Q: What does r2SCAN and r2SCAN+rVV10 give for SnSb2Se5 (P1) (remark: signs depend on the cell's orientation)?
A: The electro-optic tensor element r51 is 2.32 pm/V, the electro-optic tensor element r32 is 1.97 pm/V, the electro-optic tensor element r53 is -1.87 pm/V, the electro-optic tensor element r63 is 1.69 pm/V, the electro-optic tensor element r41 is 1.44 pm/V and the electro-optic tensor element r52 is 1.39 pm/V.

Task: estimate the r2SCAN and r2SCAN+rVV10 result for YBiTe3 (R3m) (remark: signs depend on the cell's orientation).
Answer: electro-optic tensor element r33 20.7 pm/V, electro-optic tensor element r22 -10.1 pm/V, electro-optic tensor element r51 -7.58 pm/V and electro-optic tensor element r13 0.02 pm/V

Q: What does r2SCAN meta-GGA give for CaMg2MoN4 (Pmn21) (remark: signs depend on the cell's orientation)?
A: The electro-optic tensor element r13 is -1.28 pm/V, the electro-optic tensor element r51 is -1.02 pm/V, the electro-optic tensor element r33 is 0.69 pm/V, the electro-optic tensor element r23 is -0.63 pm/V and the electro-optic tensor element r42 is -0.54 pm/V.

Q: What does r2SCAN meta-GGA give for AgZn3GaS5 (P1) (remark: signs depend on the cell's orientation)?
A: The electro-optic tensor element r51 is 0.07 pm/V, the electro-optic tensor element r33 is -0.04 pm/V, the electro-optic tensor element r13 is 0.03 pm/V, the electro-optic tensor element r63 is 0.01 pm/V, the electro-optic tensor element r52 is 0.01 pm/V and the electro-optic tensor element r41 is 0.01 pm/V.